crystal & symmetry & theory & remark & result \\
\hline
BiFe$_{3}$O$_{6}$ & Pna2$_{1}$ & r2SCAN+U+rVV10 & - & total magnetic moment per formula unit 0.00 μB \\
Zr2Sc2CuRbF16 & P-1 & HSE06 & - & magnetic moment 0.00 μB/formula unit \\
epsilon-Au$_{3}$In & - & r2SCAN & - & total spin moment 0.00 μB/formula unit \\
SrIn$_{7}$ & P4/mmm & r2SCAN & - & total spin moment per formula unit 0.00 μB \\
Ni$_{4}$In & Imma & r2SCAN & another spin order may be lower & net magnetic moment 1.54 μB per formula unit \\
Eu2Zn2GeSn & P-6m2 & PBEsol & another spin order may be lower & total magnetic moment 13.97 μB per formula unit \\
LiMn4AlAs4 & I-42m & r2SCAN & - & net magnetic moment 0.00 μB/formula unit \\
SmBiMoO5 & P4/m & r2SCAN+rVV10 & 4f moments left out; the magnetic order is undecided & net moment 0.00 μB/formula unit \\
LaHfO2(AsO4) & C2/c & r2SCAN+rVV10 & - & total magnetic moment 0.00 μB per formula unit \\
CdBeTe$_{2}$ & I$\bar{4}$2d & r2SCAN+rVV10 & - & net magnetic moment 0.00 μB/formula unit \\
V$_{4}$MnIr$_{5}$ & P4/mmm & PBEsol & another spin order may be lower & total magnetic moment 0.90 μB/formula unit \\
MnMoB2 & I4_1md & LDA & - & net moment per formula unit 1.70 μB \\
yttrium carbonate (Y$_{2}$(CO$_{3}$)$_{3}$) & Cm & HSE06 & - & net magnetic moment per f.u. 0.00 μ_B \\
TlCa$_{4}$Ti$_{2}$Ta$_{3}$O$_{16}$ & P2$_{1}$/c & r2SCAN & - & magnetic moment 0.00 μB/formula unit \\
Ba$_{4}$Mn$_{3}$PuO$_{12}$ & C2/m & r2SCAN+U & - & total magnetic moment 0.00 μB per formula unit \\
Au$_{2}$TiAl & Fm$\bar{3}$m & r2SCAN & - & magnetic moment per formula unit 0.00 μB \\
NaGdTaNbO$_{7}$ & Imma & r2SCAN & - & total spin moment 0.00 μB per formula unit \\
RbCoF$_{4}$ & P4/mbm & r2SCAN & - & net magnetic moment 0.00 μB per formula unit \\
MnCo$_{4}$Al$_{2}$In & Pmmm & AM05 & another spin order may be lower & total spin moment per formula unit 4.61 μB \\
PdFePt$_{5}$ & Cm & SCAN+rVV10 & another spin order may be lower & magnetic moment 4.95 μB per formula unit \\
LuSc$_{5}$IrO$_{12}$ & P1 & r2SCAN+D3(BJ) & another spin order may be lower & net magnetic moment 3.00 μB per formula unit \\
Ir2BiO6 & P-31m & r2SCAN & - & total spin moment 0.00 μB per formula unit \\
BCN & P3m1 & HSE06 & - & net moment 0.00 μB/formula unit \\
Hf6Fe2CoN6 & Fmmm & r2SCAN & another spin order may be lower & total magnetic moment 2.98 μB per formula unit \\
Rb$_{8}$CdBr$_{10}$F$_{40}$ & I422 & r2SCAN+rVV10 & - & net moment per formula unit 0.00 μB \\
Na$_{3}$CrO$_{4}$ & Pmn2$_{1}$ & PBE & - & magnetic moment 1.00 μB per formula unit \\
PdGe$_{2}$ & Fm$\bar{3}$m & r2SCAN & - & total magnetic moment 0.00 μB per formula unit \\
cesium silver bismuth chloride (Cs$_{2}$AgBiCl$_{6}$) & P$\bar{3}$m1 & r2SCAN+rVV10 & - & total spin moment 0.00 μB per formula unit \\
BaCa$_{7}$Sn$_{4}$Se$_{16}$ & C2/m & HSEsol & - & magnetic moment 0.00 μB per formula unit \\
BiNbSiO$_{6}$ & P312 & r2SCAN+rVV10 & - & total magnetic moment per formula unit 0.00 μB \\
Ti$_{11}$IrB$_{24}$ & R$\bar{3}$m & r2SCAN & - & total magnetic moment 0.00 μB/formula unit \\
Ni$_{3}$Co$_{3}$Al$_{2}$ & P$\bar{6}$m2 & LDA & another spin order may be lower & total magnetic moment 3.91 μB/formula unit \\